Simulation summary

Q: What does r2SCAN meta-GGA give for Sc6BSe5 (C2/m)?
A: The plasma energy is 3.47 eV, the √⟨v_F²⟩ is 4.31 ×10⁵ m/s, the product of resistivity and mean free path is 18.3 ×10⁻¹⁶ Ω m², the lowest Drude plasma frequency is 3.35 eV, the maximum plasma frequency is 3.61 eV and the ρ × λ (best axis) is 16.4 ×10⁻¹⁶ Ω m².

Q: What does r2SCAN meta-GGA give for non-crystalline SnO$_{2}$–GeO$_{2}$–WO$_{3}$–SiO$_{2}$ (50 mol% SnO$_{2}$, 25 mol% GeO$_{2}$, 20 mol% WO$_{3}$, 5 mol% SiO$_{2}$) (remark: a learned potential made the glass)?
A: The zero-frequency dielectric constant is 11.7.

Q: What does r2SCAN+rVV10 give for a rhombohedral nickel subsulfide (10$\bar{1}$1)/orthorhombic iron diselenide (101) stack (remark: this method failed a lab check: work of separation)?
A: The interfacial work of separation is 1.31 J/m^2.

Q: What does r2SCAN+rVV10 give for Ba$_{6}$AuP$_{2}$I$_{3}$ (C2/m, no. 12)?
A: The electric field gradient V$_{zz}$ at P is 1.05 ×10²¹ V/m² and the quadrupole asymmetry parameter for phosphorus is 0.17.

Task: estimate the r2SCAN meta-GGA result for ZrTi$_{2}$Ni$_{2}$Pd$_{2}$As$_{4}$ (Pm, no. 6).
Answer: Bader volume averaged over Zr sites 13.3 Å³, Bader volume averaged over Ti sites 10.6 Å³, Bader volume averaged over Ni sites 12.4 Å³, Bader volume averaged over Pd sites 18.2 Å³ and Bader volume averaged over As sites 20.4 Å³

Q: What does rev-vdW-DF2 give for Lu2Ge2O5 (P-3m1)?
A: The frequency of the lowest Γ-point optical mode (negative values denote imaginary frequencies) is -179.8 cm-1, the strong-absorption onset (α = 10 μm⁻¹) is 2.300 eV, the reflectivity R(λ = 589 nm) is 24.54 %, the 589 nm refractive index is 2.911, the imaginary part of the refractive index at 589 nm is 0.366 and the 193 nm refractive index is 2.026.

Task: estimate the r2SCAN meta-GGA result for BaRhAl$_{4}$ (Pmma, no. 51).
Answer: real part ε$_{1}$ of the complex permittivity for 633 nm light 2.9 and dielectric loss factor ε″ at 633 nm wavelength 16

Task: estimate the r2SCAN+rVV10 result for the Cu₂HgSnTe₄(001) surface (#121) (terminated by half a plane of Cu, with 2 Te beneath).
Answer: γ$_{surf}$ 0.4 J/m^2

Q: What does HSE06 hybrid DFT give for BaLaIn$_{4}$ (P6/mmm, no. 191) (remark: doubtful: it relaxed to a cell whose proportions differ from the given one's by over 8%)?
A: The DOS near E$_{F}$ (about ±0.4 eV) is 0.565 states/eV per atom, the elastic stiffness coefficient c$_{11}$ is 90.40 GPa, the elastic stiffness coefficient c$_{12}$ is 8.26 GPa, the elastic stiffness coefficient c$_{13}$ is 39.99 GPa, the elastic stiffness coefficient c$_{33}$ is 19.16 GPa and the elastic stiffness coefficient c$_{44}$ is 26.00 GPa.

Task: estimate the DFT (PBEsol) result for PtPd(11$\bar{2}$0) surface (P$\bar{6}$m2, no. 187) (4.1 Å film).
Answer: workfunction 5.1 eV

Task: estimate the r2SCAN meta-GGA result for Bi3TiO7 (C2221).
Answer: volume 14 A^3/atom

Task: estimate the r2SCAN+U result for K3Co(NO2)6 (Fm-3).
Answer: B/G ratio 1.75, speed of sound (longitudinal) 4.24 km/s, sound velocity v$_{T}$ (shear mode) 2.41 km/s, v$_{m}$ 2.68 km/s, Debye temperature θ$_{D}$ 340 K and glass limit of κ$_{lat}$ 0.91 W/m·K